Sr2Cu2ZnO2Se2 (I4/mmm), holes in the valence band by HSE06 with spin–orbit coupling → (S²σ/τ)_max at T = 300 K 8.7 ×10¹⁰ W/(m K² s), (S²σ/τ)_max at T = 600 K 25 ×10¹⁰ W/(m K² s), (S²σ/τ)_max at T = 900 K 42 ×10¹⁰ W/(m K² s)
trigonal tripotassium sodium diselenate, holes in the valence band by r2SCAN with spin–orbit coupling (remark: The holes are so heavy that they may hop rather than move in bands, which the calculation assumes) → (S²σ/τ)_max at T = 300 K 17 ×10¹⁰ W/(m K² s), (S²σ/τ)_max at T = 600 K 19 ×10¹⁰ W/(m K² s), (S²σ/τ)_max at T = 900 K 18 ×10¹⁰ W/(m K² s)
Ba(BF4)2 (C2/m), electrons by HSE06 with spin–orbit coupling → (S²σ/τ)_max at T = 300 K 4.1 ×10¹⁰ W/(m K² s), (S²σ/τ)_max at T = 600 K 12 ×10¹⁰ W/(m K² s), (S²σ/τ)_max at T = 900 K 22 ×10¹⁰ W/(m K² s)
cesium trifluorostannate (Pnma), mobile electrons by HSE06 with spin–orbit coupling → (S²σ/τ)_max at T = 300 K 9.3 ×10¹⁰ W/(m K² s), (S²σ/τ)_max at T = 600 K 25 ×10¹⁰ W/(m K² s), (S²σ/τ)_max at T = 900 K 35 ×10¹⁰ W/(m K² s)